{"compound": "CdGaAlSe3Te", "space_group": "P1", "method": "DFT (r2SCAN)", "cell volume V [Å³]": 195.1, "number of atoms in the cell": 7}
{"compound": "MgSnTeO₆", "space_group": "#102", "method": "DFT (r2SCAN)", "unit-cell volume [Å³]": 203.8, "number of formula units Z": 2, "volume per atom [Å³]": 11.32}
{"compound": "CaPdCuGa₂", "space_group": "#119", "method": "DFT (r2SCAN)", "unit cell volume [Å³]": 184.0, "number of atoms in the cell": 10}
{"compound": "K3In4Bi4", "space_group": "I4/mmm", "method": "r²SCAN+rVV10", "cell volume V (22 atoms) [Å³]": 805.4, "volume per atom [Å³]": 36.61}
{"compound": "RuIr₃O₈", "space_group": "#71", "method": "DFT (r2SCAN)", "cell volume [Å³]": 253.7, "number of atoms in the cell": 24}
{"compound": "HfSc3Co2", "space_group": "Fmm2", "method": "hybrid DFT (HSE06)", "conventional cell volume (Z = 4) [Å³]": 441.1}
{"compound": "ordered Mg₀.₅Zn₀.₅O", "space_group": "#115", "method": "DFT-PBEsol", "cell volume V [Å³]": 94.75, "number of atoms in the cell": 8}
{"compound": "Ga₂PN", "space_group": "#115", "method": "PET-OMat-S (machine-learned potential)", "cell volume (Z = 1) [Å³]": 63.85, "volume per atom [Å³]": 15.96}